{"formula": "CsCl-type VFe", "xc": "r2SCAN", "heat capacity at constant volume (50 K) [J/(mol K)]": 6.6, "heat capacity at constant volume (100 K) [J/(mol K)]": 25.2, "heat capacity at constant volume (200 K) [J/(mol K)]": 41.2, "heat capacity at constant volume (298 K) [J/(mol K)]": 45.8, "heat capacity at constant volume (600 K) [J/(mol K)]": 48.8, "heat capacity at constant volume (1000 K) [J/(mol K)]": 49.4}
{"formula": "cubic CrGa4", "sg": "Im-3m, #229", "xc": "r2SCAN", "heat capacity at constant volume (50 K) [J/(mol K)]": 32.5, "heat capacity at constant volume (100 K) [J/(mol K)]": 73.0, "heat capacity at constant volume (200 K) [J/(mol K)]": 105.0, "heat capacity at constant volume (298 K) [J/(mol K)]": 115.0, "heat capacity at constant volume (600 K) [J/(mol K)]": 122.0, "heat capacity at constant volume (1000 K) [J/(mol K)]": 124.0}
{"formula": "monoclinic AgGeO(AsO4)", "sg": "C2/c, #15", "xc": "r2SCAN", "heat capacity at constant volume (50 K) [J/(mol K)]": 26.4, "heat capacity at constant volume (100 K) [J/(mol K)]": 66.4, "heat capacity at constant volume (200 K) [J/(mol K)]": 119.2, "heat capacity at constant volume (298 K) [J/(mol K)]": 148.8, "heat capacity at constant volume (600 K) [J/(mol K)]": 182.4, "heat capacity at constant volume (1000 K) [J/(mol K)]": 192.8}
{"formula": "tetragonal InPO4", "sg": "I41/amd, #141", "xc": "r2SCAN", "heat capacity at constant volume (50 K) [J/(mol K)]": 13.2, "heat capacity at constant volume (100 K) [J/(mol K)]": 41.4, "heat capacity at constant volume (200 K) [J/(mol K)]": 78.0, "heat capacity at constant volume (298 K) [J/(mol K)]": 99.6, "heat capacity at constant volume (600 K) [J/(mol K)]": 130.2, "heat capacity at constant volume (1000 K) [J/(mol K)]": 141.6}
{"formula": "SrZrTeO6", "sg": "P312", "xc": "r2SCAN", "heat capacity at constant volume (50 K) [J/(mol K)]": 31.5, "heat capacity at constant volume (100 K) [J/(mol K)]": 72.0, "heat capacity at constant volume (200 K) [J/(mol K)]": 133.2, "heat capacity at constant volume (298 K) [J/(mol K)]": 169.2, "heat capacity at constant volume (600 K) [J/(mol K)]": 207.0, "heat capacity at constant volume (1000 K) [J/(mol K)]": 217.8}
{"formula": "tetragonal SrBi2O4", "sg": "I41, #80", "xc": "r2SCAN", "heat capacity at constant volume (50 K) [J/(mol K)]": 49.7, "heat capacity at constant volume (100 K) [J/(mol K)]": 88.2, "heat capacity at constant volume (200 K) [J/(mol K)]": 131.6, "heat capacity at constant volume (298 K) [J/(mol K)]": 151.2, "heat capacity at constant volume (600 K) [J/(mol K)]": 168.0, "heat capacity at constant volume (1000 K) [J/(mol K)]": 172.2, "observed": "SrBi2O4 (C2/m): heat capacity = 155.6 J/(mol K) (298.15 K)"}
{"formula": "Ca3Al2As4", "sg": "Pnnm", "xc": "r2SCAN", "heat capacity at constant volume (50 K) [J/(mol K)]": 54.9, "heat capacity at constant volume (100 K) [J/(mol K)]": 130.5, "heat capacity at constant volume (200 K) [J/(mol K)]": 190.8, "heat capacity at constant volume (298 K) [J/(mol K)]": 207.9, "heat capacity at constant volume (600 K) [J/(mol K)]": 220.5, "heat capacity at constant volume (1000 K) [J/(mol K)]": 223.2}
{"formula": "monoclinic RbGaCr2O8", "sg": "C2/m, #12", "xc": "r2SCAN", "heat capacity at constant volume (50 K) [J/(mol K)]": 52, "heat capacity at constant volume (100 K) [J/(mol K)]": 108, "heat capacity at constant volume (200 K) [J/(mol K)]": 179, "heat capacity at constant volume (298 K) [J/(mol K)]": 217, "heat capacity at constant volume (600 K) [J/(mol K)]": 269, "heat capacity at constant volume (1000 K) [J/(mol K)]": 287}
{"formula": "rhombohedral Mg3CoCl8", "sg": "R-3m, #166", "xc": "r2SCAN+U+rVV10", "heat capacity at constant volume (50 K) [J/(mol K)]": 61, "heat capacity at constant volume (100 K) [J/(mol K)]": 162, "heat capacity at constant volume (200 K) [J/(mol K)]": 248, "heat capacity at constant volume (298 K) [J/(mol K)]": 275, "heat capacity at constant volume (600 K) [J/(mol K)]": 293, "heat capacity at constant volume (1000 K) [J/(mol K)]": 296}
{"formula": "delafossite CuAlO2", "sg": "R-3m", "xc": "r2SCAN", "heat capacity at constant volume (50 K) [J/(mol K)]": 9.6, "heat capacity at constant volume (100 K) [J/(mol K)]": 24.0, "heat capacity at constant volume (200 K) [J/(mol K)]": 51.6, "heat capacity at constant volume (298 K) [J/(mol K)]": 70.0, "heat capacity at constant volume (600 K) [J/(mol K)]": 90.4, "heat capacity at constant volume (1000 K) [J/(mol K)]": 96.0}
{"formula": "trigonal ordered MgSe0.5S0.5", "sg": "P3m1, #156", "xc": "r2SCAN", "heat capacity at constant volume (50 K) [J/(mol K)]": 11.0, "heat capacity at constant volume (100 K) [J/(mol K)]": 24.8, "heat capacity at constant volume (200 K) [J/(mol K)]": 39.8, "heat capacity at constant volume (298 K) [J/(mol K)]": 44.8, "heat capacity at constant volume (600 K) [J/(mol K)]": 48.6, "heat capacity at constant volume (1000 K) [J/(mol K)]": 49.4}
{"formula": "CrSbSe3", "sg": "P21/m", "xc": "r2SCAN+rVV10", "heat capacity at constant volume (50 K) [J/(mol K)]": 43.0, "heat capacity at constant volume (100 K) [J/(mol K)]": 85.5, "heat capacity at constant volume (200 K) [J/(mol K)]": 112.0, "heat capacity at constant volume (298 K) [J/(mol K)]": 119.0, "heat capacity at constant volume (600 K) [J/(mol K)]": 123.0, "heat capacity at constant volume (1000 K) [J/(mol K)]": 124.0}
{"formula": "hexagonal YF3", "sg": "P63/m, #176", "xc": "r2SCAN", "heat capacity at constant volume (50 K) [J/(mol K)]": 9.2, "heat capacity at constant volume (100 K) [J/(mol K)]": 34.8, "heat capacity at constant volume (200 K) [J/(mol K)]": 70.8, "heat capacity at constant volume (298 K) [J/(mol K)]": 84.8, "heat capacity at constant volume (600 K) [J/(mol K)]": 95.6, "heat capacity at constant volume (1000 K) [J/(mol K)]": 98.4, "observed": "YF3 (Pnma): heat capacity = 95.2 J/(mol K)"}
{"formula": "VMo3Se8", "sg": "P-6m2", "xc": "r2SCAN+rVV10", "heat capacity at constant volume (50 K) [J/(mol K)]": 60, "heat capacity at constant volume (100 K) [J/(mol K)]": 160, "heat capacity at constant volume (200 K) [J/(mol K)]": 248, "heat capacity at constant volume (298 K) [J/(mol K)]": 274, "heat capacity at constant volume (600 K) [J/(mol K)]": 293, "heat capacity at constant volume (1000 K) [J/(mol K)]": 296}
{"formula": "brannerite-type MgV2O6", "sg": "C2/m, #12", "xc": "r2SCAN", "heat capacity at constant volume (50 K) [J/(mol K)]": 18.0, "heat capacity at constant volume (100 K) [J/(mol K)]": 61.2, "heat capacity at constant volume (200 K) [J/(mol K)]": 126.0, "heat capacity at constant volume (298 K) [J/(mol K)]": 160.2, "heat capacity at constant volume (600 K) [J/(mol K)]": 202.5, "heat capacity at constant volume (1000 K) [J/(mol K)]": 216.0, "observed": "heat capacity = 39.47 cal/(mol K) (298 K)"}
{"formula": "SrSc4Si5O17", "sg": "P21/m", "xc": "r2SCAN", "heat capacity at constant volume (50 K) [J/(mol K)]": 49, "heat capacity at constant volume (100 K) [J/(mol K)]": 159, "heat capacity at constant volume (200 K) [J/(mol K)]": 340, "heat capacity at constant volume (298 K) [J/(mol K)]": 448, "heat capacity at constant volume (600 K) [J/(mol K)]": 591, "heat capacity at constant volume (1000 K) [J/(mol K)]": 640}